First-principles data

formula  space group  system  theory  result
orthorhombic perovskite monostrontium ruthenate  -  -  r²SCAN, with independent particles  imaginary part of the film's refractive index at 365 nm 1.50; film refractive index at 365 nm 2.26
ScMoB4  P6/mmm  -  r2SCAN  cell volume per atom 9.2 Å³/atom
Sr2HgO2Br2  C2/m  -  LDA  electron effective mass m* 0.45 m_0
potassium copper antimonide K5CuSb2  R-3m  -  r²SCAN+rVV10  enthalpy of formation -0.48 eV/atom
C13H18N4S  P-1  -  r²SCAN+rVV10  elastic constant C44 5.1 GPa; elastic constant C55 4.4 GPa; elastic constant C66 2.8 GPa; elastic constant C14 -0.8 GPa; elastic constant C15 0.8 GPa; elastic constant C16 0.8 GPa
Sr2Rh2Ir  Immm  -  r2SCAN  magnitude of the Rh spin magnetic moment with spin-orbit coupling 0.52 μB; magnitude of the Ir spin magnetic moment with spin-orbit coupling 0.47 μB
Cs2RhNp2Se6  P-1  -  r²SCAN+rVV10  enthalpy of formation -1.36 eV/atom
Sr6CaSn(BO3)6  R-3  at 600 K  r2SCAN  κ_L 1.1 W/m·K; κ_L (isotopically pure) 1.1 W/m·K; phonon thermal conductivity for a grain size of 100 nm 1.0 W/m·K; lattice thermal diffusivity α_L 0.38 mm²/s; C_V 2.85 MJ/(m³ K); heat-capacity-weighted mean anharmonic linewidth relative to frequency (%) 6.8
Y2RuIrGe2  Pmc21  -  r2SCAN  interband ε_2 averaged over 800–2500 nm 27
ordered Sn0.125Si0.875C  P-4m2  -  PBEsol  C33 357.6 GPa; C44 207.5 GPa; ν (Hill average) 0.187; empirically estimated Vickers hardness 24.95 GPa; longitudinal wave velocity of the polycrystalline aggregate 10.49 km/s; speed of sound (shear waves, polycrystal) 6.509 km/s
copper tin oxide Cu3Sn2O5  P21/c  -  r²SCAN+rVV10  enthalpy of formation -1.23 eV/atom
SrCo2Ga  P63/mmc  -  r2SCAN  Sr 4d partial density of states at the Fermi level per eV per Sr atom 0.13; Co 3d partial density of states at the Fermi level per eV per Co atom 0.37; Ga 4s partial density of states at the Fermi level per eV per Ga atom 0.023; Ga 4p partial density of states at the Fermi level per eV per Ga atom 0.36